DFT results

Task: estimate the r²SCAN+D4 result for cubic Ta in Im-3m, #229.
Answer: unit cell volume 35.96 Å³ and number of atoms in the cell 2

Q: What does GGA-PBEsol give for Mg2Cd2ZnTe5 in Cm?
A: The unit-cell volume is 651.7 Å³ and the number of formula units Z is 2.

Task: estimate the r²SCAN+D3(BJ) result for trigonal TiZr3S4Se4 in P3m1, #156.
Answer: unit cell volume 278.3 Å³ and number of atoms in the cell 12

Q: What does HSE give for tetragonal Y4Ir3Pd in P4/mmm, #123?
A: The unit-cell volume is 160.9 Å³, the number of atoms in the cell is 8 and the volume per atom is 20.12 Å³.

Q: What does GGA-PBE give for monoclinic V5Ni3Ga18 in Cm, #8?
A: The unit cell volume is 827.3 Å³ and the number of formula units Z is 2.

Task: estimate the r²SCAN+rVV10 result for double perovskite Cs2BiCuCl6 in Fm-3m, #225.
Answer: volume of the unit cell 1128 Å³ and number of formula units Z 4

Q: What does WC give for tetragonal AgScGeO4 in I-4, #82?
A: The unit cell volume (Z = 2) is 225.6 Å³.

Task: estimate the r²SCAN result for tetragonal ZrGeO4 in P-42_1m, #113.
Answer: cell volume V 132.8 Å³, number of atoms in the cell 12 and volume per atom 11.06 Å³

Q: What does r²SCAN give for V3Co2Ga2 in R-3m?
A: The cell volume V (hexagonal axes, 21 atoms) is 264.6 Å³.

Task: estimate the LDA result for Ti2CS in P63/mmc.
Answer: volume of the unit cell 94.94 Å³ and number of atoms in the cell 8

Q: What does SevenNet-0 (machine-learned potential) give for cubic La2FeZrS6 in Fm-3m, #225?
A: The cell volume is 824.0 Å³ and the number of atoms in the cell is 40.

Task: estimate the HSE result for trigonal RbLiGa2Te4 in P3_1, #144.
Answer: unit-cell volume 810.2 Å³ and number of formula units Z 3

Task: estimate the PET-OMAD-S+D3(BJ) (machine-learned potential) result for tetragonal SiC in P4_2/mnm, #136.
Answer: conventional cell volume 84.81 Å³ and number of formula units Z 4

Task: estimate the r²SCAN result for tetragonal Ba2Rh4As3P in P4mm, #99.
Answer: unit cell volume 209.9 Å³ and number of formula units Z 1

Q: What does PET-OMAD-S (machine-learned potential) give for monoclinic Ta3MoAs4 in C2, #5?
A: The cell volume V is 268.1 Å³, the number of atoms in the cell is 16 and the volume per atom is 16.75 Å³.

Q: What does GGA-PBEsol give for hexagonal NiPt in P-6m2, #187?
A: The unit cell volume is 26.11 Å³ and the number of atoms in the cell is 2.

Task: estimate the PET-MAD-S 1.6 (machine-learned potential) result for trigonal InAl2P2Sb in P3m1, #156.
Answer: volume of the conventional unit cell (6 atoms) 148.2 Å³

Task: estimate the HSE result for monoclinic Sr2YSbO6 in P2_1/c, #14.
Answer: unit cell volume 279.6 Å³, number of formula units Z 2 and volume per atom 13.98 Å³

Task: estimate the GGA-PBEsol result for monoclinic SrCaMg2Hg4Al4 in C2/m, #12.
Answer: cell volume 530.9 Å³, number of atoms in the cell 24 and volume per atom 22.12 Å³

Task: estimate the r²SCAN+rVV10 result for rhombohedral Sb3AsTe3 in R3m, #160.
Answer: unit cell volume (hexagonal axes) 635.5 Å³ and number of formula units Z 3

Task: estimate the r²SCAN result for orthorhombic MgRuSn in Cmcm, #63.
Answer: unit cell volume 210.6 Å³ and number of atoms in the cell 12

Task: estimate the r²SCAN result for orthorhombic MgLuNO in Pmma, #51.
Answer: conventional cell volume 108.6 Å³ and number of atoms in the cell 8

Q: What does rev-vdW-DF2 give for monoclinic InZnI3 in C2/m, #12?
A: The cell volume (Z = 4) is 765.6 Å³ and the volume per atom is 38.28 Å³.

Q: What does r²SCAN give for TiRhZn in P-3m1?
A: The unit-cell volume (Z = 2) is 86.52 Å³ and the volume per atom is 14.42 Å³.

Q: What does r²SCAN+U give for orthorhombic RaMn3(PO4)3 in Imma, #74?
A: The unit cell volume (76 atoms) is 997.1 Å³.

Q: What does r²SCAN+D3(BJ) give for monoclinic ReMo3SSe7 in Pm, #6?
A: The unit cell volume (Z = 1) is 240.9 Å³.

Q: What does r²SCAN+rVV10 give for CoNi2Al in P4/mmm?
A: The unit cell volume (Z = 1) is 44.48 Å³.

Q: What does r²SCAN give for monoclinic SnSi5 in P2_1/m, #11?
A: The unit cell volume (12 atoms) is 266.6 Å³.

Q: What does GGA-PBEsol give for orthorhombic In5PSb4 in Cmmm, #65?
A: The volume of the unit cell is 515.3 Å³, the number of formula units Z is 2 and the volume per atom is 25.76 Å³.

Task: estimate the r²SCAN+SOC result for CaAg2Sn in P4/mmm.
Answer: unit cell volume 88.64 Å³ and number of atoms in the cell 4

Task: estimate the LDA result for rhombohedral BaPbTe2 in R-3m, #166.
Answer: volume of the unit cell (hexagonal axes, Z = 3) 437.8 Å³ and volume per atom 36.48 Å³

Q: What does r²SCAN give for tetragonal MgIr2Be2 in I4/mmm, #139?
A: The conventional cell volume is 135.9 Å³, the number of formula units Z is 2 and the volume per atom is 13.59 Å³.